Computed values

crystal & symmetry & method & vibrational free energy (50 K) [meV/atom] & vibrational free energy (100 K) [meV/atom] & vibrational free energy (200 K) [meV/atom] & vibrational free energy (298 K) [meV/atom] & vibrational free energy (600 K) [meV/atom] & vibrational free energy (1000 K) [meV/atom] \\
\hline
beta-KBiS$_{2}$ & - & r2SCAN+rVV10 & 26 & 21 & -2 & -36 & -185 & -441 \\
TiV$_{2}$C$_{2}$ & No. 71 & r²SCAN & 80 & 79 & 74 & 62 & -8 & -154 \\
ThNiSn & No. 216 & r²SCAN & 22 & 17 & -8 & -44 & -199 & -464 \\
Ag$_{2}$Zn$_{2}$TeO$_{6}$ & No. 12 & r²SCAN & 58 & 56 & 42 & 21 & -81 & -272 \\
YMnS$_{3}$ & No. 62 & r²SCAN & 37 & 34 & 18 & -7 & -129 & -348 \\
phi-AgIn2 & I4/mcm & r²SCAN & 13 & 3 & -33 & -81 & -272 & -586 \\
Li$_{2}$WO$_{4}$(IV) & - & r²SCAN & 73 & 72 & 64 & 49 & -31 & -191 \\
InAlSeS$_{2}$ & No. 36 & r2SCAN+rVV10 & 39 & 36 & 19 & -8 & -132 & -354 \\
2H-NbSe2 & P63/mmc & r2SCAN+rVV10 & 32 & 29 & 12 & -16 & -146 & -376 \\
Dy2S3 & Pnma & r²SCAN & 34 & 31 & 13 & -15 & -143 & -373 \\
ordered Ba$_{2}$FeW$_{0.5}$Mo$_{0.5}$O$_{6}$ & No. 5 & r2SCAN+U & 56 & 53 & 41 & 21 & -80 & -270 \\
Cr6GaAl & Pm-3 & r²SCAN & 37 & 35 & 20 & -4 & -122 & -337 \\